Calculated properties

Calculations on In3GaSb4 [I-42m] with r2SCAN+rVV10 yield a cell volume V of 528.0 Å³ and a number of formula units Z of 2.
With PET-OMat-S (machine-learned potential), we obtain for AgCu2Sn [I-4m2] a unit cell volume (Z = 2) of 129.5 Å³.
Calculations on BaF<sub>11</sub>Sn<sub>2</sub> [Cmmm, orthorhombic] with r2SCAN yield a unit cell volume (28 atoms) of 529.2 Å³.
Calculations on ZrMoNbN3 [P3m1] with MACE-MPA-0 (machine-learned potential) yield a unit cell volume of 68.56 Å³ and a number of atoms in the cell of 6.